First-principles data

formula  symmetry  functional  conventional cell volume (20 atoms) [Å³]
SrCo$_{2}$N$_{2}$  I4/mcm, no. 140  r²SCAN  299.2